First-principles data

| crystal | space group | theory | result |
|---|---|---|---|
| BaZn4Ga2 | Cmmm, no. 65 | r2SCAN | absolute value of eQV_zz/h at the gallium nucleus 16.8 MHz; position of the highest-frequency peak in the gallium NQR spectrum 8.43 MHz |
| Sr2BiSbO6 | P21/c, no. 14 | r2SCAN | absolute value of eQV_zz/h at the bismuth nucleus 40.6 MHz; position of the highest-frequency peak in the bismuth NQR spectrum 6.56 MHz; electric field gradient Vzz at Sb 1.16 ×10²¹ V/m²; asymmetry parameter of the electric field gradient at Sb 0.98; absolute value of eQV_zz/h at the antimony nucleus 15.2 MHz; position of the highest-frequency peak in the antimony NQR spectrum 4.04 MHz |
| CsBe2VF8 | R-3, no. 148 | r²SCAN+U | absolute value of eQV_zz/h at the beryllium nucleus 0.494 MHz; position of the highest-frequency peak in the beryllium NQR spectrum 0.247 MHz; electric field gradient Vzz at V 8.26 ×10²¹ V/m²; asymmetry parameter of the electric field gradient at V 0.00; absolute value of eQV_zz/h at the vanadium nucleus 10.4 MHz; position of the highest-frequency peak in the vanadium NQR spectrum 2.23 MHz |
| BaCoO3 | Cmcm | r²SCAN+U | absolute value of eQV_zz/h at the cobalt nucleus 90.0 MHz; position of the highest-frequency peak in the cobalt NQR spectrum 19.3 MHz |
| ZnTiTeO6 | P-31c, no. 163 | r2SCAN | absolute value of eQV_zz/h at the oxygen nucleus 6.01 MHz; position of the highest-frequency peak in the oxygen NQR spectrum 1.68 MHz |
| Bi2MnGeS6 | R3 | r2SCAN | absolute value of eQV_zz/h at the germanium nucleus 3.03 MHz; position of the highest-frequency peak in the germanium NQR spectrum 0.495 MHz |
| Na2Sn(OH)6 | R-3, no. 148 | r²SCAN+rVV10 | absolute value of eQV_zz/h at the hydrogen nucleus 0.294 MHz; position of the highest-frequency peak in the hydrogen NQR spectrum 0.225 MHz |
| CaNi2Sn2 | I4/mmm, no. 139 | r2SCAN | absolute value of eQV_zz/h at the nickel nucleus 0.258 MHz; position of the highest-frequency peak in the nickel NQR spectrum 0.129 MHz; electric field gradient Vzz at Sn 12.3 ×10²¹ V/m²; asymmetry parameter of the electric field gradient at Sn 0.00 |
| EuMnNH2 | P4/mmm, no. 123 | r2SCAN | absolute value of eQV_zz/h at the nitrogen nucleus 0.457 MHz; position of the highest-frequency peak in the nitrogen NQR spectrum 0.343 MHz; electric field gradient Vzz at H 0.72 ×10²¹ V/m²; asymmetry parameter of the electric field gradient at H 0.15; absolute value of eQV_zz/h at the hydrogen nucleus 0.049 MHz; position of the highest-frequency peak in the hydrogen NQR spectrum 0.039 MHz |
| Zn2V3O8 | R-3m | r²SCAN+U | absolute value of eQV_zz/h at the vanadium nucleus 11.4 MHz; position of the highest-frequency peak in the vanadium NQR spectrum 2.43 MHz |
| Sr4SbS2 | Cmcm, no. 63 | r²SCAN+rVV10 | absolute value of eQV_zz/h at the sulfur nucleus 2.11 MHz; position of the highest-frequency peak in the sulfur NQR spectrum 1.08 MHz |
| BaIr3Zn2 | P6/mmm, no. 191 | r2SCAN | absolute value of eQV_zz/h at the zinc nucleus 28.3 MHz; position of the highest-frequency peak in the zinc NQR spectrum 8.49 MHz |
| TiV2C2 | Immm | r2SCAN | absolute value of eQV_zz/h at the vanadium nucleus 8.07 MHz; position of the highest-frequency peak in the vanadium NQR spectrum 1.69 MHz; electric field gradient Vzz at C -0.49 ×10²¹ V/m²; asymmetry parameter of the electric field gradient at C 0.14 |
| Ca2MgCu3Sn4 | P-4m2, no. 115 | r2SCAN | absolute value of eQV_zz/h at the magnesium nucleus 2.66 MHz; position of the highest-frequency peak in the magnesium NQR spectrum 0.798 MHz |
| Ba2CaO3 | P-3m1 | r2SCAN | absolute value of eQV_zz/h at the calcium nucleus 2.40 MHz; position of the highest-frequency peak in the calcium NQR spectrum 0.515 MHz |
| RbAlF4 | P4/mmm, no. 123 | r2SCAN | absolute value of eQV_zz/h at the aluminum nucleus 9.39 MHz; position of the highest-frequency peak in the aluminum NQR spectrum 2.82 MHz |
| CaBiFe2O6 | I4mm, no. 107 | r²SCAN+U | absolute value of eQV_zz/h at the bismuth nucleus 286 MHz; position of the highest-frequency peak in the bismuth NQR spectrum 47.7 MHz; electric field gradient Vzz at Fe 2.61 ×10²¹ V/m²; asymmetry parameter of the electric field gradient at Fe 0.66 |
| Sr2CaMg3 | P4/mmm, no. 123 | r2SCAN | absolute value of eQV_zz/h at the calcium nucleus 0.622 MHz; position of the highest-frequency peak in the calcium NQR spectrum 0.133 MHz |
| NiPd2Ag | P4/mmm, no. 123 | r2SCAN | absolute value of eQV_zz/h at the palladium nucleus 5.01 MHz; position of the highest-frequency peak in the palladium NQR spectrum 1.50 MHz; electric field gradient Vzz at Ag -0.85 ×10²¹ V/m²; asymmetry parameter of the electric field gradient at Ag 0.00 |
| CaGa2Sb2 | P63/mmc | r²SCAN+rVV10 | absolute value of eQV_zz/h at the gallium nucleus 21.8 MHz; position of the highest-frequency peak in the gallium NQR spectrum 10.9 MHz; electric field gradient Vzz at Sb -10.3 ×10²¹ V/m²; asymmetry parameter of the electric field gradient at Sb 0.00; absolute value of eQV_zz/h at the antimony nucleus 136 MHz; position of the highest-frequency peak in the antimony NQR spectrum 40.7 MHz |
| TiNiAl2 | P4/mmm, no. 123 | r2SCAN | absolute value of eQV_zz/h at the nickel nucleus 1.24 MHz; position of the highest-frequency peak in the nickel NQR spectrum 0.621 MHz; electric field gradient Vzz at Al 1.78 ×10²¹ V/m²; asymmetry parameter of the electric field gradient at Al 0.10; absolute value of eQV_zz/h at the aluminum nucleus 6.31 MHz; position of the highest-frequency peak in the aluminum NQR spectrum 1.89 MHz |
| KGdTe2O8 | Cmcm, no. 63 | r2SCAN | absolute value of eQV_zz/h at the gadolinium nucleus 162 MHz; position of the highest-frequency peak in the gadolinium NQR spectrum 84.5 MHz; electric field gradient Vzz at Te 19.5 ×10²¹ V/m²; asymmetry parameter of the electric field gradient at Te 0.46 |